First-principles data

When monoclinic SbAs3Te6 [P21/m] is calculated with r²SCAN, the formation energy from the elements is -0.01 eV atom⁻¹.
When hexagonal LiLa2C3O9F [P-6m2] is calculated with LDA, the formation energy from the elements is -2.68 eV atom⁻¹.
When rhombohedral CdHgSSe [R3m] is calculated with HSE06, the formation energy from the elements is -0.49 eV atom⁻¹.
We ran r2SCAN+rVV10 on Sc2TeSe2 [Fdd2] and found that its formation energy from the elements is -1.78 eV atom⁻¹.
When hexagonal ScZrNi4Al2 [P-6m2] is calculated with r2SCAN+rVV10, the formation energy from the elements is -0.61 eV atom⁻¹.
We ran HSE06 on orthorhombic Ca2MoCuN2 [Pmmm] (remark: doubtful: it includes the strain energy of another functional's geometry) and found that its formation energy from the elements is -0.24 eV atom⁻¹.
In the lab, TiNi3 (P63/mmc) shows a formation enthalpy of -138.8 kJ/mol (298 K). When D024 TiNi3 is calculated with r2SCAN-L, the formation energy from the elements is -0.46 eV atom⁻¹.
We ran r²SCAN on cubic VIrSi [F-43m] and found that its formation energy from the elements is -0.74 eV atom⁻¹.
When Li2Cd2O3 [R-3m] is calculated with r²SCAN, the formation energy from the elements is -1.57 eV atom⁻¹.
When tetragonal BaPdAgSn2 [P4/nmm] is calculated with r²SCAN, the formation energy from the elements is -0.59 eV atom⁻¹.
When tetragonal Mg30NiTiO32 [P4/mmm] is calculated with r2SCAN+U, the formation energy from the elements is -2.97 eV atom⁻¹.
When BaBi2Ta2O9 [Fmm2] is calculated with HSE06, the formation energy from the elements is -2.40 eV atom⁻¹.
When hexagonal SrMgGe [P-62m] is calculated with r²SCAN, the formation energy from the elements is -0.59 eV atom⁻¹.
When trigonal Tl2ReF6 [P-3m1] is calculated with r²SCAN, the formation energy from the elements is -2.25 eV atom⁻¹.
We ran r2SCAN+rVV10 on orthorhombic PuCdBiSb [Pmmm] and found that its formation energy from the elements is -0.48 eV atom⁻¹.
We ran r2SCAN+U on monoclinic CrTaMoO6 [C2/c] and found that its formation energy from the elements is -2.53 eV atom⁻¹.